First-principles data

Compound, Space group, Theory, "Volume by a learned potential, on a structure that it relaxed and DFT didn't [Å³ per atom]", "Formation energy by a learned potential, on a structure that it relaxed and DFT didn't [eV per atom]", "Energy above rivals by a learned potential, on a structure that it relaxed and DFT didn't [meV per atom]"
tetragonal NbSb, "I4_1md, #109", "a learned potential, on a structure that the potential relaxed and DFT didn't", 20.86, -0.285, 100
PtGeP2, Pbcn, "a learned potential, on a structure that the potential relaxed and DFT didn't", 16.69, -0.450, 121